Computed values

Within DFT (r2SCAN), monoclinic NiPd2 (space group C2/m) is found to have a zz component of the Ni electric-field-gradient tensor in its principal axis system of 1.19 ×10²¹ V/m², a Ni-site field-gradient asymmetry parameter of 0.55, an absolute value of eQV_zz/h at the nickel nucleus of 4.65 MHz and a frequency of the uppermost Ni NQR line of 2.44 MHz.
orthorhombic C17H11AuClN5Pt (space group Cmc2_1) was studied in r²SCAN+rVV10, where its zz component of the Cl electric-field-gradient tensor in its principal axis system equals 18.1 ×10²¹ V/m², its Cl-site field-gradient asymmetry parameter equals 0.14, its absolute value of eQV_zz/h at the chlorine nucleus equals 35.8 MHz and its frequency of the uppermost Cl NQR line equals 17.9 MHz.
Within DFT (r2SCAN), Ca2MgGe2 (space group P4/mbm) is found to have a zz component of the Ca electric-field-gradient tensor in its principal axis system of 1.60 ×10²¹ V/m², a Ca-site field-gradient asymmetry parameter of 0.04, an absolute value of eQV_zz/h at the calcium nucleus of 1.58 MHz, a frequency of the uppermost Ca NQR line of 0.338 MHz, a zz component of the Mg electric-field-gradient tensor in its principal axis system of 1.41 ×10²¹ V/m² and a Mg-site field-gradient asymmetry parameter of 0.00.
SrPt2S4 (space group P21/m) was studied in DFT (r2SCAN), where its zz component of the Sr electric-field-gradient tensor in its principal axis system equals -3.85 ×10²¹ V/m², its Sr-site field-gradient asymmetry parameter equals 0.27, its absolute value of eQV_zz/h at the strontium nucleus equals 28.4 MHz and its frequency of the uppermost Sr NQR line equals 4.70 MHz.
tetragonal SrCoAl6 (space group P4/mmm) was studied in DFT (r2SCAN), where its zz component of the Sr electric-field-gradient tensor in its principal axis system equals 4.93 ×10²¹ V/m², its Sr-site field-gradient asymmetry parameter equals 0.00, its absolute value of eQV_zz/h at the strontium nucleus equals 36.4 MHz, its frequency of the uppermost Sr NQR line equals 6.06 MHz, its zz component of the Co electric-field-gradient tensor in its principal axis system equals 0.60 ×10²¹ V/m² and its Co-site field-gradient asymmetry parameter equals 0.00.
tetragonal Y2MnRh3Ge4 (space group P-4m2) was studied in DFT (r2SCAN), where its zz component of the Y electric-field-gradient tensor in its principal axis system equals 2.99 ×10²¹ V/m², its Y-site field-gradient asymmetry parameter equals 0.26, its zz component of the Mn electric-field-gradient tensor in its principal axis system equals 1.21 ×10²¹ V/m², its Mn-site field-gradient asymmetry parameter equals 0.65, its absolute value of eQV_zz/h at the manganese nucleus equals 9.63 MHz and its frequency of the uppermost Mn NQR line equals 2.70 MHz.
rhombohedral CsGdS2 (space group R-3m) was studied in r²SCAN+rVV10, where its zz component of the Cs electric-field-gradient tensor in its principal axis system equals -17.2 ×10²¹ V/m², its Cs-site field-gradient asymmetry parameter equals 0.00, its absolute value of eQV_zz/h at the cesium nucleus equals 1.42 MHz, its frequency of the uppermost Cs NQR line equals 0.305 MHz, its zz component of the Gd electric-field-gradient tensor in its principal axis system equals 5.50 ×10²¹ V/m² and its Gd-site field-gradient asymmetry parameter equals 0.01.
monoclinic C2H8AuClN4S2 (space group C2/c) was studied in r²SCAN+rVV10, where its zz component of the S electric-field-gradient tensor in its principal axis system equals 19.8 ×10²¹ V/m², its S-site field-gradient asymmetry parameter equals 0.52, its absolute value of eQV_zz/h at the sulfur nucleus equals 33.2 MHz and its frequency of the uppermost S NQR line equals 17.3 MHz.
Within DFT (r2SCAN), monoclinic Cr4Mn (space group C2/m) is found to have a zz component of the Mn electric-field-gradient tensor in its principal axis system of -1.01 ×10²¹ V/m², a Mn-site field-gradient asymmetry parameter of 0.09, an absolute value of eQV_zz/h at the manganese nucleus of 8.03 MHz and a frequency of the uppermost Mn NQR line of 2.40 MHz.
monoclinic Ba6AuGa2N (space group P2_1/c) was studied in DFT (r2SCAN), where its zz component of the Ga electric-field-gradient tensor in its principal axis system equals -1.90 ×10²¹ V/m², its Ga-site field-gradient asymmetry parameter equals 0.83, its absolute value of eQV_zz/h at the gallium nucleus equals 7.85 MHz, its frequency of the uppermost Ga NQR line equals 4.36 MHz, its zz component of the N electric-field-gradient tensor in its principal axis system equals -0.63 ×10²¹ V/m² and its N-site field-gradient asymmetry parameter equals 0.67.
Within r²SCAN+U+rVV10, Mn3VCl8 (space group R-3m) is found to have a zz component of the Mn electric-field-gradient tensor in its principal axis system of 0.81 ×10²¹ V/m², a Mn-site field-gradient asymmetry parameter of 0.14, an absolute value of eQV_zz/h at the manganese nucleus of 6.43 MHz, a frequency of the uppermost Mn NQR line of 1.92 MHz, a zz component of the V electric-field-gradient tensor in its principal axis system of -0.006 ×10²¹ V/m² and a V-site field-gradient asymmetry parameter of 0.00.
Within DFT (r2SCAN), Sr3ZnNb2O9 (space group P-3m1) is found to have a zz component of the Zn electric-field-gradient tensor in its principal axis system of -0.53 ×10²¹ V/m², a Zn-site field-gradient asymmetry parameter of 0.00, an absolute value of eQV_zz/h at the zinc nucleus of 1.55 MHz, a frequency of the uppermost Zn NQR line of 0.466 MHz, a zz component of the Nb electric-field-gradient tensor in its principal axis system of 0.99 ×10²¹ V/m² and a Nb-site field-gradient asymmetry parameter of 0.00.
Within DFT (r2SCAN), orthorhombic SrRhSb (space group Pnma) is found to have a zz component of the Sr electric-field-gradient tensor in its principal axis system of 2.52 ×10²¹ V/m², a Sr-site field-gradient asymmetry parameter of 0.38, an absolute value of eQV_zz/h at the strontium nucleus of 18.6 MHz, a frequency of the uppermost Sr NQR line of 3.06 MHz, a zz component of the Rh electric-field-gradient tensor in its principal axis system of 6.22 ×10²¹ V/m² and a Rh-site field-gradient asymmetry parameter of 0.21.
tetragonal Ta5AlGe2 (space group I4/mcm) was studied in DFT (r2SCAN), where its zz component of the Al electric-field-gradient tensor in its principal axis system equals 1.13 ×10²¹ V/m², its Al-site field-gradient asymmetry parameter equals 0.00, its absolute value of eQV_zz/h at the aluminum nucleus equals 3.99 MHz, its frequency of the uppermost Al NQR line equals 1.20 MHz, its zz component of the Ge electric-field-gradient tensor in its principal axis system equals 7.86 ×10²¹ V/m² and its Ge-site field-gradient asymmetry parameter equals 0.53.
tetragonal Cr2CoRh (space group I4/mmm) was studied in DFT (r2SCAN), where its zz component of the Cr electric-field-gradient tensor in its principal axis system equals -1.58 ×10²¹ V/m², its Cr-site field-gradient asymmetry parameter equals 0.42, its absolute value of eQV_zz/h at the chromium nucleus equals 5.74 MHz, its frequency of the uppermost Cr NQR line equals 2.96 MHz, its zz component of the Co electric-field-gradient tensor in its principal axis system equals 7.07 ×10²¹ V/m² and its Co-site field-gradient asymmetry parameter equals 0.32.
Within DFT (r2SCAN), Ba3Y2F12 (space group P4/mbm) is found to have a zz component of the Y electric-field-gradient tensor in its principal axis system of -7.17 ×10²¹ V/m² and an Y-site field-gradient asymmetry parameter of 0.18.